Task: estimate the HSE06 + spin-orbit coupling result for Cu2ZnSnS4 [P-42m, no. 111].
Answer: Sa (undoped, 600 K) -380 μV/K, Sa (undoped, 900 K) -250 μV/K, intrinsic c-axis thermopower at 600 K -395 μV/K and intrinsic c-axis thermopower at 900 K -263 μV/K

Task: estimate the r2SCAN + spin-orbit coupling result for CuSi2P3 [Imm2, no. 44] (remark: The undoped crystal's own electrons and holes change the coefficient by 10 μV/K or more up to 10²⁰ per cm³ at 300 K, up to 10²⁰ at 600 K and up to 10²⁰ at 900 K, and the second set's often at heavier doping and lower temperature too. Those values, of which some even have their sign reversed, hang on the overlap, and on giving electrons and holes the same relaxation time. r2SCAN can close a real gap. HSE06 gives these bands a gap of 0.27 eV).
Answer: Sa (undoped, 300 K) -16 μV/K, Sa (undoped, 600 K) -29 μV/K, Sa (undoped, 900 K) -37 μV/K, undoped b-axis Seebeck coefficient at 300 K -63 μV/K, undoped b-axis Seebeck coefficient at 600 K -94 μV/K and undoped b-axis Seebeck coefficient at 900 K -124 μV/K

Task: estimate the r2SCAN + spin-orbit coupling result for ordered Mg0.5Cd0.5SnP2 [I-4, no. 82].
Answer: Sa (undoped, 900 K) -433 μV/K and intrinsic c-axis thermopower at 900 K -355 μV/K

Q: What does r2SCAN + spin-orbit coupling give for FeGa3 [P42/mnm, no. 136] (remark: The undoped crystal's own electrons and holes change the coefficient by 10 μV/K or more up to 10¹⁹ per cm³ at 600 K and up to 10²⁰ at 900 K, and the second set's often at heavier doping and lower temperature too. Those values, of which some even have their sign reversed, hang on the gap, and on giving electrons and holes the same relaxation time. HSE06 gives these bands a gap of 0.94 eV)?
A: The intrinsic thermopower at 300 K is -86 μV/K, the intrinsic thermopower at 600 K is 0 μV/K and the intrinsic thermopower at 900 K is -49 μV/K.

Task: estimate the r2SCAN + spin-orbit coupling result for Hg2CdS3 [Cmc21] (remark: The undoped crystal's own electrons and holes change the coefficient by 10 μV/K or more up to 10¹⁸ per cm³ at 600 K and up to 10¹⁹ at 900 K, and the second set's often at heavier doping and lower temperature too. Those values, of which some even have their sign reversed, hang on the gap, and on giving electrons and holes the same relaxation time. r2SCAN usually makes a gap too narrow. HSE06 gives these bands a gap of 1.02 eV).
Answer: intrinsic thermopower at 300 K -617 μV/K, intrinsic thermopower at 600 K -297 μV/K and intrinsic thermopower at 900 K -194 μV/K

Task: estimate the HSE06 + spin-orbit coupling result for Ag2GeO3 [Cmc21, no. 36].
Answer: intrinsic thermopower at 600 K -780 μV/K and intrinsic thermopower at 900 K -544 μV/K

Task: estimate the HSE06 + spin-orbit coupling result for Sc4OsCl4 [C2/c, no. 15].
Answer: intrinsic thermopower at 600 K 396 μV/K and intrinsic thermopower at 900 K 352 μV/K

Task: estimate the r2SCAN + spin-orbit coupling result for YBi2O4Cl [P4/mmm].
Answer: intrinsic thermopower at 900 K -586 μV/K

Q: What does r2SCAN + spin-orbit coupling give for BaErCuS3 [Cmcm, no. 63]?
A: The intrinsic thermopower at 900 K is -421 μV/K.

Q: What does r2SCAN + spin-orbit coupling give for Ag2MgSiSe4 [I-42m, no. 121]?
A: The Sa (undoped, 900 K) is -496 μV/K and the intrinsic c-axis thermopower at 900 K is -616 μV/K.

Task: estimate the HSE06 + spin-orbit coupling result for CaZnSbF [P4/nmm].
Answer: intrinsic thermopower at 600 K -192 μV/K and intrinsic thermopower at 900 K -98 μV/K

Q: What does r2SCAN + spin-orbit coupling give for Cu2HgSnSe4 [Pmn21, no. 31] (remark: The undoped crystal's own electrons and holes change the coefficient by 10 μV/K or more up to 10¹⁹ per cm³ at 300 K, up to 10²⁰ at 600 K and up to 10²⁰ at 900 K, and the second set's often at heavier doping and lower temperature too. Those values, of which some even have their sign reversed, hang on the gap, and on giving electrons and holes the same relaxation time. r2SCAN can close a real gap)?
A: The intrinsic thermopower at 300 K is -75 μV/K, the intrinsic thermopower at 600 K is -66 μV/K and the intrinsic thermopower at 900 K is -65 μV/K.

Task: estimate the r2SCAN + spin-orbit coupling result for AgCuS [Pnma] (remark: The undoped crystal's own electrons and holes change the coefficient by 10 μV/K or more up to 10¹⁸ per cm³ at 600 K and up to 10¹⁹ at 900 K, and the second set's often at heavier doping and lower temperature too. Those values, of which some even have their sign reversed, hang on the gap, and on giving electrons and holes the same relaxation time. r2SCAN usually makes a gap too narrow).
Answer: Sa (undoped, 300 K) -986 μV/K, Sa (undoped, 600 K) -687 μV/K, Sa (undoped, 900 K) -532 μV/K, undoped b-axis Seebeck coefficient at 300 K 822 μV/K, undoped b-axis Seebeck coefficient at 600 K 238 μV/K and undoped b-axis Seebeck coefficient at 900 K 78 μV/K

Task: estimate the r2SCAN + spin-orbit coupling result for RbAg3S2 [C2/m] (remark: The undoped crystal's own electrons and holes change the coefficient by 10 μV/K or more up to 10¹⁸ per cm³ at 600 K and up to 10¹⁹ at 900 K, and the second set's often at heavier doping and lower temperature too. Those values, of which some even have their sign reversed, hang on the gap, and on giving electrons and holes the same relaxation time. r2SCAN usually makes a gap too narrow. HSE06 gives these bands a gap of 1.15 eV).
Answer: intrinsic thermopower at 300 K -510 μV/K, intrinsic thermopower at 600 K -260 μV/K and intrinsic thermopower at 900 K -179 μV/K

Q: What does r2SCAN + spin-orbit coupling give for RuB2-type OsB2 (remark: The undoped crystal's own electrons and holes change the coefficient by 10 μV/K or more up to 10²¹ per cm³ at 300 K, up to 10²¹ at 600 K and up to 10²¹ at 900 K, and the second set's often at heavier doping and lower temperature too. Those values, of which some even have their sign reversed, hang on the overlap, and on giving electrons and holes the same relaxation time. r2SCAN can close a real gap. HSE06 gives these bands no gap)?
A: The intrinsic c-axis thermopower at 300 K is -8 μV/K, the intrinsic c-axis thermopower at 600 K is -15 μV/K and the intrinsic c-axis thermopower at 900 K is -20 μV/K.

Task: estimate the HSE06 + spin-orbit coupling result for ordered SnTe0.25Se0.5S0.25 [P2/m, no. 10].
Answer: intrinsic thermopower at 300 K -44 μV/K, intrinsic thermopower at 600 K -32 μV/K and intrinsic thermopower at 900 K 0 μV/K

Task: estimate the HSE06 + spin-orbit coupling result for HgGa4As4Se [R3m, no. 160].
Answer: Sa (undoped, 600 K) -548 μV/K, Sa (undoped, 900 K) -380 μV/K, intrinsic c-axis thermopower at 600 K -758 μV/K and intrinsic c-axis thermopower at 900 K -524 μV/K

Q: What does r2SCAN + spin-orbit coupling give for InAl2Sb3 [Cc] (remark: The undoped crystal's own electrons and holes change the coefficient by 10 μV/K or more up to 10¹⁸ per cm³ at 900 K, and the second set's often at heavier doping and lower temperature too. Those values hang on the gap, and on giving electrons and holes the same relaxation time. r2SCAN usually makes a gap too narrow. HSE06 gives these bands a gap of 1.39 eV)?
A: The intrinsic thermopower at 600 K is -295 μV/K and the intrinsic thermopower at 900 K is -202 μV/K.

Task: estimate the r2SCAN + spin-orbit coupling result for MoAlB MAB phase (remark: The undoped crystal's own electrons and holes change the coefficient by 10 μV/K or more up to 10²¹ per cm³ at 300 K, up to 10²¹ at 600 K and up to 10²¹ at 900 K, and the second set's often at heavier doping and lower temperature too. Those values, of which some even have their sign reversed, hang on the overlap, and on giving electrons and holes the same relaxation time. r2SCAN can close a real gap. HSE06 gives these bands no gap).
Answer: intrinsic thermopower at 300 K -13 μV/K, intrinsic thermopower at 600 K -18 μV/K and intrinsic thermopower at 900 K -15 μV/K

Task: estimate the HSE06 + spin-orbit coupling result for cubic BaBiO3 [Fm-3m, no. 225].
Answer: intrinsic thermopower at 300 K -140 μV/K, intrinsic thermopower at 600 K -71 μV/K and intrinsic thermopower at 900 K -51 μV/K

Task: estimate the HSE06 + spin-orbit coupling result for Cu2MgRh4S8 [R-3m].
Answer: intrinsic thermopower at 600 K -598 μV/K and intrinsic thermopower at 900 K -432 μV/K

Task: estimate the r2SCAN + spin-orbit coupling result for PrAuGe [P63mc, no. 186] (remark: The undoped crystal's own electrons and holes change the coefficient by 10 μV/K or more up to 10²¹ per cm³ at 300 K, up to 10²¹ at 600 K and up to 10²¹ at 900 K, and the second set's often at heavier doping and lower temperature too. Those values, of which some even have their sign reversed, hang on the overlap, and on giving electrons and holes the same relaxation time. r2SCAN can close a real gap. In the DFT code and without spin-orbit coupling, HSE06 gives these bands no gap).
Answer: intrinsic thermopower at 300 K -7 μV/K, intrinsic thermopower at 600 K -12 μV/K and intrinsic thermopower at 900 K -14 μV/K

Q: What does r2SCAN + spin-orbit coupling give for BaAu2P4 [Fddd] (remark: The undoped crystal's own electrons and holes change the coefficient by 10 μV/K or more up to 10¹⁸ per cm³ at 600 K and up to 10¹⁹ at 900 K, and the second set's often at heavier doping and lower temperature too. Those values hang on the gap, and on giving electrons and holes the same relaxation time. r2SCAN usually makes a gap too narrow. HSE06 gives these bands a gap of 0.74 eV)?
A: The intrinsic thermopower at 300 K is 336 μV/K, the intrinsic thermopower at 600 K is 197 μV/K and the intrinsic thermopower at 900 K is 152 μV/K.

Q: What does r2SCAN + spin-orbit coupling give for AgInTe2 [P-4m2, no. 115] (remark: The undoped crystal's own electrons and holes change the coefficient by 10 μV/K or more up to 10¹⁸ per cm³ at 300 K, up to 10¹⁹ at 600 K and up to 10²⁰ at 900 K, and the second set's often at heavier doping and lower temperature too. Those values, of which some even have their sign reversed, hang on the gap, and on giving electrons and holes the same relaxation time. r2SCAN usually makes a gap too narrow. HSE06 gives these bands a gap of 0.45 eV)?
A: The intrinsic thermopower at 300 K is -164 μV/K, the intrinsic thermopower at 600 K is -114 μV/K and the intrinsic thermopower at 900 K is -110 μV/K.

Task: estimate the HSE06 + spin-orbit coupling result for PtGeS [Pca21, no. 29].
Answer: intrinsic thermopower at 900 K -204 μV/K

Q: What does DFT-HSE06 give for TbS2 [P21/c]?
A: The intrinsic Seebeck coefficient along the direction of highest electrical conductivity at 600 K is 347 μV/K, the intrinsic Seebeck coefficient along the direction of highest electrical conductivity at 900 K is 264 μV/K, the Seebeck coefficient S of the undoped material at 600 K along the axis of second-highest conductivity is -6 μV/K, the Seebeck coefficient S of the undoped material at 900 K along the axis of second-highest conductivity is 16 μV/K, the thermopower S at 600 K (undoped, direction of third-highest electrical conductivity) is -931 μV/K and the thermopower S at 900 K (undoped, direction of third-highest electrical conductivity) is -664 μV/K.

Task: estimate the r2SCAN + spin-orbit coupling result for Cu9SbAs2S12 [I-42m, no. 121] (remark: The undoped crystal's own electrons and holes change the coefficient by 10 μV/K or more up to 10²⁰ per cm³ at 300 K, up to 10²⁰ at 600 K and up to 10²¹ at 900 K, and the second set's often at heavier doping and lower temperature too. Those values hang on the overlap, and on giving electrons and holes the same relaxation time. r2SCAN can close a real gap. HSE06 gives these bands a gap of 0.62 eV).
Answer: Sa (undoped, 300 K) 12 μV/K, intrinsic c-axis thermopower at 300 K 113 μV/K, intrinsic c-axis thermopower at 600 K 136 μV/K and intrinsic c-axis thermopower at 900 K 152 μV/K

Q: What does DFT-HSE06 give for SmAuSn [P63mc, no. 186]?
A: The Sa (undoped, 300 K) is -12 μV/K, the Sa (undoped, 600 K) is -10 μV/K, the Sa (undoped, 900 K) is -5 μV/K, the intrinsic c-axis thermopower at 300 K is -41 μV/K, the intrinsic c-axis thermopower at 600 K is -60 μV/K and the intrinsic c-axis thermopower at 900 K is -66 μV/K.

Q: What does HSE06 + spin-orbit coupling give for Ag2GeTe3 [Cmc21]?
A: The intrinsic thermopower at 300 K is -461 μV/K, the intrinsic thermopower at 600 K is -188 μV/K and the intrinsic thermopower at 900 K is -39 μV/K.

Q: What does HSE06 + spin-orbit coupling give for AgO [I41/a]?
A: The Sa (undoped, 600 K) is 375 μV/K, the Sa (undoped, 900 K) is 278 μV/K, the intrinsic c-axis thermopower at 600 K is -608 μV/K and the intrinsic c-axis thermopower at 900 K is -404 μV/K.

Q: What does r2SCAN + spin-orbit coupling give for YbCuSb [P63/mmc, no. 194] (remark: The undoped crystal's own electrons and holes change the coefficient by 10 μV/K or more up to 10²¹ per cm³ at 300 K, up to 10²¹ at 600 K and up to 10²¹ at 900 K, and the second set's often at heavier doping and lower temperature too. Those values, of which some even have their sign reversed, hang on the overlap, and on giving electrons and holes the same relaxation time. r2SCAN can close a real gap)?
A: The Sa (undoped, 300 K) is -56 μV/K, the Sa (undoped, 600 K) is -67 μV/K, the Sa (undoped, 900 K) is -71 μV/K, the intrinsic c-axis thermopower at 300 K is -13 μV/K, the intrinsic c-axis thermopower at 600 K is -104 μV/K and the intrinsic c-axis thermopower at 900 K is -142 μV/K.

Task: estimate the r2SCAN + spin-orbit coupling result for SrCaMgAs2 [Cmc21, no. 36].
Answer: Sa (undoped, 600 K) -888 μV/K, Sa (undoped, 900 K) -624 μV/K, undoped b-axis Seebeck coefficient at 600 K -113 μV/K, undoped b-axis Seebeck coefficient at 900 K -150 μV/K, intrinsic c-axis thermopower at 600 K 607 μV/K and intrinsic c-axis thermopower at 900 K 364 μV/K